When the vacancy–Cl complex (V$_{\mathrm{O}}$–Cl$_{\mathrm{O}}$) in Cu$_2$O (Pn$\bar{3}$m) is calculated with hybrid DFT (HSE06), the binding energy (positive if they attract) (Fermi level at the valence band's top) is 0.48 eV, the binding energy (positive if they attract) (Fermi level at mid-gap) is 0.48 eV and the binding energy (positive if they attract) (between neutral defects) is 0.56 eV.

When the Sc–C complex (Sc$_{\mathrm{Al}}$–C$_{\mathrm{N}}$) in AlN is calculated with DFT (r2SCAN), the binding energy (positive if they attract) (C_N(+3) + Sc_Al(0) → C_N–Sc_Al(+3)) is 0.89 eV, the binding energy (positive if they attract) (C_N(0) + Sc_Al(0) → C_N–Sc_Al(0)) is 0.43 eV and the binding energy (positive if they attract) (C_N(-1) + Sc_Al(0) → C_N–Sc_Al(-1)) is -0.04 eV.

When the N–N complex (N$_{\mathrm{O}}$–N$_{\mathrm{O}}$) in m-O$_2$Zr is calculated with hybrid DFT (HSE06), the binding energy (positive if they attract) (N_O(+2) + N_O(+2) → N_O–N_O(+4)) is 3.32 eV, the binding energy (positive if they attract) (N_O(+1) + N_O(+2) → N_O–N_O(+3)) is 3.69 eV, the binding energy (positive if they attract) (N_O(+1) + N_O(+1) → N_O–N_O(+2)) is 3.35 eV, the binding energy (positive if they attract) (N_O(-1) + N_O(+2) → N_O–N_O(+1)) is 2.33 eV and the binding energy (positive if they attract) (N_O(-1) + N_O(-1) → N_O–N_O(-2)) is -0.21 eV.

When the Mg–B complex (Mg$_{\mathrm{Si}}$–B$_{\mathrm{Si}}$) in alpha-quartz O$_2$Si (P3$_2$21) is calculated with DFT (r2SCAN) (remark: the host may rearrange around Mg_Si(0)), the binding energy (positive if they attract) (B_Si(0) + Mg_Si(0) → B_Si–Mg_Si(0)) is 2.42 eV and the binding energy (positive if they attract) (B_Si(-1) + Mg_Si(0) → B_Si–Mg_Si(-1)) is 1.23 eV.

When the O–C complex (O$_{\mathrm{i}}$–C$_{\mathrm{N}}$) in β-N$_4$Si$_3$ is calculated with PBE0, the binding energy (positive if they attract) (C_N(+1) + O_i(+1) → C_N–O_i(+2)) is 2.60 eV, the binding energy (positive if they attract) (C_N(+1) + O_i(0) → C_N–O_i(+1)) is 2.07 eV, the binding energy (positive if they attract) (C_N(0) + O_i(0) → C_N–O_i(0)) is 1.90 eV and the binding energy (positive if they attract) (C_N(-1) + O_i(0) → C_N–O_i(-1)) is 2.53 eV.

When the Ti–Si complex (Ti$_{\mathrm{Hf}}$–Si$_{\mathrm{Hf}}$) in zircon-type HfO$_4$Si is calculated with hybrid DFT (HSE06) (remark: the host may rearrange around Si_Hf–Ti_Hf(+2); the host may rearrange around Si_Hf(+2)), the binding energy (positive if they attract) (Fermi level at the valence band's top) is 0.33 eV.

When the Al–Al complex (Al$_{\mathrm{Zn}}$–Al$_{\mathrm{Zn}}$) in TeZn is calculated with hybrid DFT (HSE06), the binding energy (positive if they attract) (Al_Zn(+1) + Al_Zn(+1) → Al_Zn–Al_Zn(+2)) is -0.34 eV and the binding energy (positive if they attract) (Al_Zn(+1) + Al_Zn(+1) + 2 e⁻ → Al_Zn–Al_Zn(0)) is 0.66 eV.

We ran hybrid DFT (HSE06) on an oxygen divacancy (V$_{\mathrm{O}}$–V$_{\mathrm{O}}$) in wurtzite BeO (P6$_3$mc) (remark: v_O–v_O(+4) may not be converged) and found that its binding energy (positive if they attract) (Fermi level at the valence band's top) is -2.25 eV.

When the vacancy–As complex (V$_{\mathrm{Ge}}$–As$_{\mathrm{Si}}$) in zinc-blende Si$_{0.5}$Ge$_{0.5}$ (atomically ordered alloy) is calculated with DFT (r2SCAN) (remark: As_Si–v_Ge(0) can rearrange into a lower defect; v_Ge(-1) can rearrange into a lower defect), the binding energy (positive if they attract) (As_Si(+1) + v_Ge(-1) → As_Si–v_Ge(0)) is 1.32 eV.

When the O–Be complex (O$_{\mathrm{N}}$–Be$_{\mathrm{Ga}}$) in GaN is calculated with DFT (r2SCAN), the binding energy (positive if they attract) (Be_Ga(-1) + O_N(+1) → Be_Ga–O_N(0)) is 0.87 eV.

We ran hybrid DFT (HSE06) on Mg on In's site next to O on P's site in zinc-blende InP (F-43m) and found that its binding energy (positive if they attract) (Fermi level at the valence band's top) is 0.91 eV, its binding energy (positive if they attract) (Fermi level at mid-gap) is 0.91 eV, its binding energy (positive if they attract) (Fermi level at the conduction band's bottom) is 0.70 eV and its binding energy (positive if they attract) (between neutral defects) is 2.05 eV.

When a zinc divacancy (V$_{\mathrm{Zn}}$–V$_{\mathrm{Zn}}$) in SeZn is calculated with DFT (r2SCAN) (remark: v_Zn–v_Zn(0) can rearrange into a lower defect; the host may rearrange around v_Zn–v_Zn(0); v_Zn–v_Zn can rearrange into a lower defect), the binding energy (positive if they attract) (v_Zn(0) + v_Zn(0) → v_Zn–v_Zn(0)) is 0.85 eV.

We ran hybrid DFT (HSE06) on the Si–Lu complex (Si$_{\mathrm{Hf}}$–Lu$_{\mathrm{Hf}}$) in monoclinic HfO$_2$ (remark: some electrons of Lu_Hf–Si_Hf(-2) may be the host's own) and found that its binding energy (positive if they attract) (Lu_Hf(-1) + Si_Hf(-1) → Lu_Hf–Si_Hf(-2)) is 0.09 eV.

We ran hybrid DFT (HSE06) on the Mg–F complex (Mg$_{\mathrm{Si}}$–F$_{\mathrm{C}}$) in 4H-CSi (P6$_3$mc) and found that its binding energy (positive if they attract) (F_C(+3) + Mg_Si(-2) → F_C–Mg_Si(+1)) is 4.30 eV and its binding energy (positive if they attract) (F_C(+1) + Mg_Si(-2) → F_C–Mg_Si(-1)) is 2.72 eV.

When the N–La complex (N$_{\mathrm{O}}$–La$_{\mathrm{Zr}}$) in O$_4$SiZr (I4$_1$/amd) is calculated with DFT (r2SCAN), the binding energy (positive if they attract) (La_Zr(-1) + N_O(+2) → La_Zr–N_O(+1)) is 0.79 eV, the binding energy (positive if they attract) (La_Zr(-1) + N_O(+1) → La_Zr–N_O(0)) is 0.29 eV, the binding energy (positive if they attract) (La_Zr(-1) + N_O(0) → La_Zr–N_O(-1)) is -0.17 eV and the binding energy (positive if they attract) (La_Zr(-1) + N_O(-1) → La_Zr–N_O(-2)) is -0.61 eV.

When the Zr–Y complex (Zr$_{\mathrm{La}}$–Y$_{\mathrm{La}}$) in hexagonal La$_2$O$_3$ is calculated with hybrid DFT (HSE06) (remark: a level of Y_La(-1) may be missing), the binding energy (positive if they attract) (Fermi level at the conduction band's bottom) is 0.03 eV.